{"compound": "C10H11N3O", "space_group": "Cc", "method": "r2SCAN", "r2SCAN gap without the coupling [eV]": 2.60}